First-principles data

When InGa<sub>7</sub>Sb<sub>8</sub> in No. 216 is calculated with r²SCAN, the unit-cell volume is 1895 Å³, the number of formula units Z is 4 and the volume per atom is 29.61 Å³.
When TaW<sub>3</sub>Si<sub>8</sub> in No. 47 is calculated with HSE12s, the unit-cell volume (12 atoms) is 162.6 Å³.
We ran r²SCAN+rVV10 on CaCuBi in No. 194 and found that its unit-cell volume is 146.2 Å³, its number of atoms in the cell is 6 and its volume per atom is 24.37 Å³.
We ran HSE on La4Ni3PtO10 in P-1 and found that its unit-cell volume (18 atoms) is 236.4 Å³.
When In2GaAlAs4 in Cm is calculated with PET-OMAD-S (machine-learned potential), the unit-cell volume is 406.1 Å³ and the number of formula units Z is 2.
We ran GGA-PBEsol on Sc<sub>6</sub>Ga<sub>2</sub>N in No. 225 and found that its unit-cell volume (Z = 4) is 657.2 Å³.
When body-centered cubic tantalum is calculated with optB86b-vdW, the unit-cell volume is 35.94 Å³ and the number of atoms in the cell is 2.
We ran r²SCAN+U on MgMnO<sub>2</sub> in No. 166 and found that its unit-cell volume (hexagonal axes, 12 atoms) is 121.8 Å³.